Computed values

Task: estimate the DFT (PBEsol) result for Rh6GeAs3 (#187).
Answer: volume of the conventional unit cell 161.0 Å³ and number of formula units Z 1

Task: estimate the DFT (PBEsol) result for Rb2Mg3SiAs4 (#21).
Answer: volume of the unit cell 528.1 Å³ and number of formula units Z 2

Task: estimate the PET-MAD-S 1.6 (machine-learned potential) result for GaAl6SbAs6 (#8).
Answer: unit-cell volume 665.8 Å³ and number of formula units Z 2

Q: What does r²SCAN+U give for K3CeSb2O6 (#164)?
A: The cell volume is 237.1 Å³ and the number of atoms in the cell is 12.

Q: What does revPBE+D3(BJ) give for K5AgSe3 (#189)?
A: The conventional cell volume (9 atoms) is 309.0 Å³.

Task: estimate the SevenNet-l3i5 (machine-learned potential) result for NiCuAl3 (P-3m1).
Answer: unit cell volume (10 atoms) 142.9 Å³

Task: estimate the r2SCAN meta-GGA result for Sr2LuYAl2Ti2O12 (#1).
Answer: cell volume 219.0 Å³, number of formula units Z 1 and volume per atom 10.95 Å³

Q: What does r²SCAN+rVV10 give for Tl3LaCu2S4 (C2/m)?
A: The volume of the unit cell (Z = 2) is 491.2 Å³.

Task: estimate the r2SCAN meta-GGA result for HgAl2Te4 (#82).
Answer: conventional cell volume (Z = 2) 461.2 Å³ and volume per atom 32.94 Å³

Task: estimate the r²SCAN+rVV10 result for NaCl-type ytterbium(II) selenide.
Answer: cell volume V (8 atoms) 193.4 Å³ and volume per atom 24.18 Å³

Q: What does DFT (PBEsol) give for Cd5ZnSeS3Te2 (#8)?
A: The cell volume V is 652.8 Å³ and the number of formula units Z is 2.

Q: What does MACE-MPA-0+D3(BJ) (machine-learned potential) give for HgInTeI (#156)?
A: The cell volume is 145.3 Å³, the number of atoms in the cell is 4 and the volume per atom is 36.33 Å³.

Q: What does DFT-LDA give for 9R-zinc(II) sulfide (#160)?
A: The cell volume V (hexagonal axes) is 334.5 Å³ and the number of formula units Z is 9.

Task: estimate the DFT (PBEsol) result for YbNi2Si2 (#69).
Answer: cell volume 288.3 Å³, number of formula units Z 4 and volume per atom 14.41 Å³

Task: estimate the r2SCAN meta-GGA result for Ba2SrC4N2 (P21/c).
Answer: cell volume V 337.0 Å³ and number of atoms in the cell 18

Task: estimate the r²SCAN+D3(BJ) result for HgIn4As4S (#160).
Answer: cell volume (hexagonal axes) 830.3 Å³ and number of atoms in the cell 30

Task: estimate the optB88-vdW result for RbLi2BN2 (I4/mmm).
Answer: cell volume V (12 atoms) 152.8 Å³

Task: estimate the r2SCAN meta-GGA result for Cu3NCl2I (#6).
Answer: unit cell volume (Z = 1) 143.8 Å³

Task: estimate the r²SCAN+SOC result for hafnium titanate (#115).
Answer: volume of the conventional unit cell (6 atoms) 62.78 Å³ and volume per atom 10.46 Å³

Task: estimate the vdW-DF-cx result for V6PtNi (#200).
Answer: conventional cell volume 104.2 Å³ and number of atoms in the cell 8

Q: What does AM05 give for LiZn2GaAl (I-4m2)?
A: The unit cell volume is 171.7 Å³ and the number of atoms in the cell is 10.

Q: What does MACE-MPA-0 (machine-learned potential) give for IrPd3 (#221)?
A: The volume of the conventional unit cell is 59.79 Å³, the number of atoms in the cell is 4 and the volume per atom is 14.95 Å³.

Q: What does PET-OMAD-S (machine-learned potential) give for WTi4C5 (#160)?
A: The unit cell volume (hexagonal axes) is 341.5 Å³ and the number of atoms in the cell is 30.

Task: estimate the OFR2 result for Ta2TiMoSi4 (#25).
Answer: conventional cell volume (8 atoms) 121.5 Å³ and volume per atom 15.19 Å³